DFT results

I41/a CaMoO4(001) on I4/mmm Ba2ZrS4(001) was studied in r²SCAN+rVV10 with HSE06 band edges, where its valence band offset E_v(CaMoO4) − E_v(Ba2ZrS4) equals -3.02 eV and its conduction band offset E_c(CaMoO4) − E_c(Ba2ZrS4) equals 0.44 eV.
CsZrSe2F in P21/m was studied in r²SCAN+rVV10, where its electron mass parallel to the b-axis equals 0.33 mₑ and its electron effective mass along a direction 4° from [001] equals 16 mₑ.
CsK3Mg2Sn2 in Pm was studied in HSE06, where its computed VBM–CBM gap equals 0.46 eV.
AlAu3O6 in P-1 was studied in r²SCAN (remark: doubtful), where its effective mass of electrons equals 1.13 mₑ.
La5Np2S12 in C2/m was studied in r²SCAN+rVV10, where its net spin moment equals 0.26 μB/atom.
Ba3AuGa in C2/m was studied in r²SCAN, where its E_form equals -0.47 eV per atom.
Within r²SCAN, Ag3ScGeO5 in R-3m is found to have a volume of 13.1 Å3/atom.
Within r²SCAN, FeCr2Se4 in C2/m is found to have a ratio of bulk to shear moduli (K/G) of 1.61, a compressional wave velocity of 4.52 km/s, a transverse sound velocity of 2.64 km/s, an average speed of sound of 2.92 km/s, a θ_Debye of 324 K and an amorphous limit of the lattice thermal conductivity of 0.75 W/(m·K).
Within r²SCAN, the rocksalt zirconium carbide (100) surface (remark: on (100), C next to Zr, H to C) is found to have an energy of dissociatively adsorbed CH4 with adjacent fragments, using the r²SCAN functional of 0.81 eV.
PtSb(10-10) on SrSnO3(001) was studied in r²SCAN+rVV10, where its minimum interfacial distance equals 1.95 angstrom and its interfacial dipole energy equals 0.13 eV.
MnPd12Sn3 in P4/mmm was studied in r²SCAN + spin-orbit coupling, where its spin-only magnetisation equals 0.23 T.
Within r²SCAN, AgRhO2 in P63/mmc is found to have an electric field gradient (EFG) V_zz at silver nuclei of -16.4 ×10²¹ V/m², an asymmetry parameter η of the Ag EFG tensor of 0.00, an electric field gradient (EFG) V_zz at rhodium nuclei of 1.04 ×10²¹ V/m², an asymmetry parameter η of the Rh EFG tensor of 0.00, an electric field gradient (EFG) V_zz at oxygen nuclei of 1.25 ×10²¹ V/m² and an asymmetry parameter η of the O EFG tensor of 0.00.